Computed values

cubic Ni₄MgGd (space group F4̄3m, cubic), Mössbauer hyperfine parameters of 155Gd | r2SCAN | isomer shift against a source in SmPd3 (Gd) 0.18 mm/s | quadrupole coupling (Gd) 0.00 mm/s
hexagonal PtMgGd (space group P6̄2m, hexagonal), Mössbauer hyperfine parameters of 155Gd | r2SCAN | isomer shift against a source in SmPd3 (Gd) 0.19 mm/s | quadrupole coupling (Gd) 1.89 mm/s | field gradient Vzz (Gd) 4.28 ×10²¹ V/m² | field gradient's asymmetry (Gd) 0.38
cubic Fe₅Gd₃O₁₂ (space group Ia3̄d, cubic), Mössbauer hyperfine parameters of 155Gd | r2SCAN | isomer shift against a source in SmPd3 (Gd) 0.57 mm/s | quadrupole coupling (Gd) 3.41 mm/s | field gradient Vzz (Gd) 7.75 ×10²¹ V/m² | field gradient's asymmetry (Gd) 0.86
rhombohedral BiGdO₃ (space group R3̄, rhombohedral), Mössbauer hyperfine parameters of 155Gd | r2SCAN | isomer shift against a source in SmPd3 (Gd) 0.49 mm/s | quadrupole coupling (Gd) 3.07 mm/s | field gradient Vzz (Gd) 6.98 ×10²¹ V/m² | field gradient's asymmetry (Gd) 0.00